Computed values

| formula | space group | system | expt. | method | remark | result |
|---|---|---|---|---|---|---|
| Ge2Nb4GaSiSb4 | I-42m | - | - | PBEsol | - | compression modulus 140 GPa |
| perovskite potassium magnesium hydride | - | - | - | r2SCAN | - | electron Fröhlich parameter α_e 1.18; stabilisation energy of the electron polaron 153 meV; electron polaron effective mass 0.46 m_e; hole Fröhlich coupling constant 1.75; binding energy E_pol of a hole polaron 227 meV; polaron-renormalised hole mass 1.1 m_e |
| gamma-barium pentafluoroaluminate | #4 | - | - | r2SCAN | - | maximum longitudinal piezoelectric modulus e 0.69 C/m2; maximum longitudinal piezoelectric strain coefficient 17.2 pC/N; max. piezo charge constant d (shear mode) 24.9 pC/N; abs(d_h) 8.8 pC/N; largest longitudinal open-circuit electric field per unit uniaxial stress 167 mV m/N; largest squared electromechanical coupling coefficient for thickness vibration 7.6 % |
| CuZnAl | Imm2 | - | - | r2SCAN | - | DOS(E_F) 0.20 per eV per atom |
| AlN/GaN heterojunction, strained to Al0.625Ga0.375N (0001) | - | - | the interface of GaN with AlN: conduction band offset 2 eV (AlN's edge is the higher, ECR MBE film, in situ XPS) | HSE06 + spin-orbit coupling | - | electron barrier from AlN into GaN -1.39 eV; calculated energy gap of AlN 5.43 eV; calculated energy gap of GaN 3.29 eV |
| HgS2O6F2 | P-3 | - | - | r²SCAN+rVV10 | - | ⟨q_Bader⟩(Hg) 1.35 e; ⟨q_Bader⟩(S) 4.08 e; ⟨q_Bader⟩(O) -1.34 e; ⟨q_Bader⟩(F) -0.72 e |
| Ti3CrGaSe8 | #160 | - | - | r2SCAN | - | electric field gradient (EFG) V_zz at gallium nuclei 1.94 ×10²¹ V/m²; asymmetry parameter of the electric field gradient at Ga 0.68; Ga quadrupolar coupling magnitude 8.02 MHz; position of the highest-frequency peak in the gallium NQR spectrum 4.31 MHz; electric field gradient (EFG) V_zz at chromium nuclei 0.90 ×10²¹ V/m²; asymmetry parameter of the electric field gradient at Cr 0.34 |
| SmAlO3 | Pnma | - | - | r2SCAN | - | hole effective mass along [100] 1.9 m_e; m_h* along c 2.3 m_e; hole effective mass along [010] 2.4 m_e |
| TiZnBaSe4 | #125 | - | - | r²SCAN+rVV10 | - | E_form -1.46 eV/atom |
| AlPd2Mn | #139 | - | - | PBEsol | - | orbital moment of the most magnetic element 0.026 Bohr magnetons |
| CsSnSe3 | P-1 | electrons | - | HSE06 + spin-orbit coupling | - | S at carrier concentration 1e+18 cm⁻³ and T = 600 K -562 μV/K; S at carrier concentration 1e+19 cm⁻³ and T = 600 K -366 μV/K; S at carrier concentration 1e+20 cm⁻³ and T = 600 K -186 μV/K; S at carrier concentration 1e+21 cm⁻³ and T = 600 K -66 μV/K |
| amorphous Si-Al-La-O (cation ratio Si:Al:La = 37:35:28) | - | - | - | r²SCAN+rVV10 | a learned potential made the glass | density 3.94 g/cc |
| SiO2 (silica) | #40 | - | - | r2SCAN | - | total magnetic moment per atom 0.00 μB per atom |
| rhombohedral perovskite lanthanum gallate | - | - | - | r2SCAN | - | lowest zone-centre optic mode frequency (negative when imaginary) 36.36 cm^-1; mean clamped-ion dielectric constant 4.647; isotropically averaged refractive index n(λ → ∞) 2.156; signed birefringence (n_ε − n_ω) -0.052 |
| NiNbFr2S4 | #70 | - | - | r²SCAN+rVV10 | - | average Bader volume of Fr 42.6 Å3; average Bader volume of Ni 13.3 Å3; average Bader volume of Nb 14.2 Å3; average Bader volume of S 33.6 Å3 |
| WNb3CN2 | #44 | - | - | PET-MAD-S 1.6 (machine-learned potential) | - | cell volume per atom 11.9 Å3/atom |